{"compound": "Ba4Ag2Ga", "space_group": "#166", "system": "Pb atom occupying an Ag lattice site, 1 in 8", "method": "PBEsol", "substitution energy [eV]": -0.7}
{"compound": "Pb5S4Te", "space_group": "#166", "system": "+2% biaxial strain in the (11-20) plane", "method": "SOGGA", "computed smallest direct gap [eV]": 0.432}
{"compound": "Ca2Pd5Sb2", "space_group": "P4/mmm", "method": "r2SCAN", "electrons per atom (filled shells, Pd 4d)": 9.5, "band centre from the Fermi level (filled shells, Pd 4d) [eV]": -2.83, "electrons per atom (filled shells, Sb 5s)": 1.6, "band centre from the Fermi level (filled shells, Sb 5s) [eV]": -10.15, "electrons per atom (filled shells, Sb 5p)": 3.7, "band centre from the Fermi level (filled shells, Sb 5p) [eV]": -3.68}
{"compound": "Ba4PbAt4", "system": "thin (001)-oriented layer, about 11 Å thick (on the ordered crystal's own axes), with Br for the outermost At", "method": "TASK", "electron affinity [eV]": 0.8}
{"compound": "ScSbO4", "space_group": "#65", "method": "PBEsol", "formation energy [eV per atom]": -2.4}
{"compound": "Al2LaCu", "space_group": "F-43m", "method": "MACE-MPA-0 (machine-learned potential)", "lowest optical phonon at the zone centre (negative if imaginary) [cm⁻¹]": 73.89}
{"compound": "Ti2VSi3", "space_group": "#38", "system": "at 8 GPa", "method": "PBEsol", "lowest optical phonon at the zone centre (negative if imaginary) [cm⁻¹]": 162.3}
{"compound": "β-MnS", "system": "at 300 K", "method": "r2SCAN", "lattice thermal conductivity [W/(m K)]": 22, "isotopically pure lattice thermal conductivity [W/(m K)]": 22, "lattice thermal conductivity in 100 nm grains [W/(m K)]": 7.8, "lattice thermal diffusivity [mm²/s]": 12, "isochoric heat capacity [MJ/(m³ K)]": 1.77, "heat capacity weighted anharmonic linewidth percent of frequency": 1.9}